[r²SCAN] YCu₂As₂ (No. 139): net magnetic moment = 0.00 μB per atom
[optB86b-vdW] SrB₂H₆ (No. 160): net magnetic moment = 0.00 μB per atom
[r²SCAN+U] Lu₂CoHfO₆ (No. 14): net magnetic moment = 0.00 μB per atom
[r²SCAN+rVV10] LiSiC (No. 164): net magnetic moment = 0.00 μB per atom
[r²SCAN+rVV10] Pb₂ZrTiO₆ (No. 146): net magnetic moment = 0.00 μB per atom
[r²SCAN] TaSi₂P₂ (No. 160) (remark: the magnetic order is undecided): net magnetic moment = 0.00 μB per atom
[r²SCAN] LiZrSi (No. 129): net magnetic moment = 0.00 μB per atom
[r²SCAN] CaZnGaSiP (No. 156): net magnetic moment = 0.00 μB per atom
[r²SCAN+U] BaCo₂(PO₄)₂ (No. 147): net magnetic moment = 0.00 μB per atom
[r²SCAN+rVV10] KIO₃ (No. 198): net magnetic moment = 0.00 μB per atom
[r²SCAN] Na₂Zn(OH)₄ (No. 14): net magnetic moment = 0.00 μB per atom
[r²SCAN+rVV10] Rb₂CaSnPo₄ (No. 36): net magnetic moment = 0.00 μB per atom
[r²SCAN] PbMnF6 (Fm-3m): net magnetic moment = 0.00 μB per atom
[HSE06] Na2CuN (Pnma): net magnetic moment = 0.00 μB per atom
[r²SCAN] La₂Ni₂In (No. 127): net magnetic moment = 0.00 μB per atom
[r²SCAN+U] Rb₂AgCrF₆ (No. 225): net magnetic moment = 0.00 μB per atom
[r²SCAN+U] Rb₅Co₂O₇ (No. 42): net magnetic moment = 0.07 μB per atom
[r²SCAN] CsLiZnSe2 (I-4m2): net magnetic moment = 0.00 μB per atom
[r²SCAN+D4] Au₃AsSe₃ (No. 161): net magnetic moment = 0.00 μB per atom
[vdW-DF3-opt2] KCdI3 (R3c): net magnetic moment = 0.00 μB per atom
[r²SCAN+rVV10] Mg₃PbSe (No. 166): net magnetic moment = 0.00 μB per atom
[r²SCAN] NaMgBO3 (C2/m): net magnetic moment = 0.00 μB per atom
[HSE06] ScOF (Imma): net magnetic moment = 0.00 μB per atom
[HSE06] Sr3Ga2P4 (C2/c): net magnetic moment = 0.00 μB per atom